First-principles data

Calculations on Pd2CuAu2 in C2/m with r2SCAN yield a n(Pd 4d) per atom summed over filled states of 9.4, an E_F-referenced center of mass of the occupied Pd 4d partial DOS of -2.28 eV, a n(Cu 3d) per atom summed over filled states of 9.8, an E_F-referenced center of mass of the occupied Cu 3d partial DOS of -2.06 eV, a n(Au 5d) per atom summed over filled states of 9.7 and an E_F-referenced center of mass of the occupied Au 5d partial DOS of -4.26 eV.

With r2SCAN, we obtain for CrGeON in #123 an unscreened plasma energy of the conduction electrons of 5.95 eV, an unscreened plasma energy (minimum over polarisation directions) of 2.53 eV, a lowest volume plasmon energy E_p of 12.52 eV, a plasmonic quality factor −ε_1/ε_2 at 633 nm of 1.3 and a fraction of incident sunlight absorbed by an opaque specimen of 41 %.

Calculations on BaPbTeO6 in P312 with PBEsol yield an electron band mass of 0.45 m_0.

Calculations on a neutral missing Te atom (VTe) in AgCu3In4Te8 in #1 with r²SCAN+rVV10 yield a change in total cell magnetization due to one vacancy of 0.00 μB.

Calculations on Cu2Sb-type MnAlGe in P4/nmm (-2% uniaxial strain along [001]) with PBEsol (remark: without LO-TO splitting) yield a top zone-centre optical mode of 355 cm-1.

With r2SCAN, we obtain for Na3Tb2TmS6 in #12 an E(VB) − E(VB−1) of 0.00 eV.

Calculations on MgCo3MnO8 in #5 (evaluated at temperature T = 300 K) with r²SCAN+U yield a lattice contribution to the thermal conductivity parallel to a of 33 W/mK, a κ_ph ∥ b of 34 W/mK and a lattice thermal conductivity κ_l in the c direction of 19 W/mK.

Calculations on the largely disordered Sc3Nb/a-Al2O3 interface, interfacial oxygen 2 nm⁻² with r²SCAN with HSE06 band edges (remark: a learned potential made the glass; doubtful) yield a hole barrier height of 5.141 eV.

Calculations on AcC2 in I4/mmm with r2SCAN yield a small-sphere absorption in water over the 400–700 nm range of 66 μm²/μm³ and a small-sphere absorption in water over the 700–1350 nm range of 5.0 μm²/μm³.

Calculations on a Be atom occupying a Si lattice site (BeSi) in alpha-Si3N4 (6c lattice site at (0.09, 0.83, 0.29) in reduced coordinates) with r²SCAN with HSE06 band edges (remark: further charges may be stable) yield a 0–0 transition energy for electron capture starting from charge state -1 of 4.28 eV, a relaxation energy E_rel (electron capture, initial charge -1) of 0.65 eV, an avg. phonon energy (e⁻ capture at q = -1) of 99 meV, a HR factor S, lower limit (e⁻ capture, charge state -1) of 6.5, a classical nonradiative multiphonon (NMP) barrier for electron capture in charge state -1 of 5.11 eV and a PL band maximum ħω_max for radiative capture of a CBM electron in charge state -1 of 3.64 eV.

With PBEsol, we obtain for LiHSe in #40 an enthalpy of formation of -0.6 eV per atom.

With r2SCAN, we obtain for Mg2Mn2S3Se in R3m (remark: not the ground state) a calculated electronic band gap of 1.3 eV.

With r2SCAN, we obtain for Ce2Si7 in Cmmm a shear modulus of 63.9 GPa, an E of 158 GPa, a ν of 0.24, a crystallographic density D_x of 5.10 g/cm³, a bulk modulus of 97.9 GPa and a universal anisotropy index A^U of 0.71.

With r2SCAN, we obtain for Tl3Pb4 in #139 an unscreened plasma energy of the conduction electrons of 6.77 eV, an unscreened plasma energy (minimum over polarisation directions) of 6.04 eV, a lowest volume plasmon energy E_p of 11.09 eV, a plasmonic quality factor −ε_1/ε_2 at 633 nm of 0.54, a fraction of incident sunlight absorbed by an opaque specimen of 24 % and a fraction of daylight transmitted by a 10-nm-thick film of 15 %.

With r2SCAN, we obtain for RuIr2O6(103) in #136 a surface energy of 1.9 J/m^2.

With r²SCAN + SOC, we obtain for CaAgBi in P63/mmc (remark: The undoped crystal's own electrons and holes change the coefficient by 10 μV/K or more up to 10²⁰ per cm³ at 300 K, up to 10²⁰ at 600 K and up to 10²⁰ at 900 K, and the second set's often at heavier doping and lower temperature too. Those values, of which some even have their sign reversed, hang on the overlap, and on giving electrons and holes the same relaxation time. r2SCAN can close a real gap. HSE06 gives these bands no gap) an intrinsic Seebeck coefficient at 300 K of -39 μV K⁻¹, an intrinsic Seebeck coefficient at 600 K of -60 μV K⁻¹ and an intrinsic Seebeck coefficient at 900 K of -72 μV K⁻¹.